Calculated properties

Calculations on Mg₅Hg₃ in No. 193 with PBE yield a cell volume V (16 atoms) of 357.0 Å³. Calculations on Hg₃SSeTe in No. 44 with LDA yield a unit-cell volume of 344.7 Å³ and a number of atoms in the cell of 12. With LDA, we obtain for Mg₂HgO₃ in No. 10 a conventional cell volume (12 atoms) of 131.3 Å³. Calculations on MoV₃S₄Se₄ in No. 156 with r2SCAN+rVV10 (remark: doubtful) yield a volume of the unit cell of 231.8 Å³ and a number of atoms in the cell of 12. Calculations on ZrSn₃S₄Se₄ in No. 156 with HSE06+D3(BJ) yield a unit cell volume of 279.3 Å³ and a number of atoms in the cell of 12. Calculations on InAl₃P₃As in No. 156 with GFN1-xTB (tight binding) yield a unit-cell volume of 181.3 Å³ and a number of formula units Z of 1. Calculations on Hf4AgCu in P4/mmm with r2SCAN yield a volume of the conventional unit cell of 117.0 Å³ and a number of formula units Z of 1. With r2SCAN, we obtain for Sr₂Pd₃ZnAlGa₃ in No. 8 a cell volume V of 803.1 Å³ and a number of atoms in the cell of 40. Calculations on Bi2PtO4 in Cmce with r2SCAN+D4 yield a cell volume (Z = 4) of 464.5 Å³ and a volume per atom of 16.59 Å³. With PBEsol, we obtain for PdNbSe in No. 198 a conventional cell volume (Z = 4) of 224.1 Å³. With r2SCAN+rVV10, we obtain for Pb2(SO4)F2 in C2/c a cell volume of 513.0 Å³ and a number of atoms in the cell of 36. Calculations on YIr₄In in No. 216 with LDA yield a cell volume (24 atoms) of 406.1 Å³. Calculations on Li₆In₅Al in No. 156 with LDA yield a unit-cell volume (Z = 1) of 216.7 Å³. Calculations on mohite (Cu₂SnS₃) with LAK yield a unit cell volume of 507.4 Å³ and a number of formula units Z of 4. With BEEF-vdW, we obtain for In₄GaAsSb₄ in No. 44 a unit-cell volume of 691.4 Å³, a number of formula units Z of 2 and a volume per atom of 34.57 Å³. Calculations on ScInO3 in Pnma with PBEsol yield a unit cell volume of 237.8 Å³ and a number of atoms in the cell of 20. Calculations on MnGa₄ in No. 229 with r2SCAN+D3 yield a conventional cell volume (Z = 2) of 170.0 Å³. With PBEsol, we obtain for BiCrO₃ in No. 161 a volume of the unit cell (hexagonal axes, 30 atoms) of 346.9 Å³. With PBE+D3(BJ), we obtain for ZnSO₄ in No. 216 a conventional cell volume (24 atoms) of 489.9 Å³. Calculations on ScNbW₄ in No. 216 with PBEsol yield a cell volume of 419.7 Å³ and a number of formula units Z of 4. Calculations on TaNbCN in No. 156 with PET-MAD-S 1.6 (machine-learned potential) yield a unit-cell volume of 54.45 Å³ and a number of atoms in the cell of 4. Calculations on In₂Cr₃O₁₂ in No. 155 with r2SCAN+U yield a volume of the conventional unit cell (hexagonal axes) of 897.1 Å³ and a number of atoms in the cell of 51. With r2SCAN+U, we obtain for Fe₃CrV₄O₁₆ in No. 5 a cell volume of 577.9 Å³ and a number of formula units Z of 2. Calculations on GaP with GFN1-xTB (tight binding) yield a cell volume (Z = 4) of 180.3 Å³.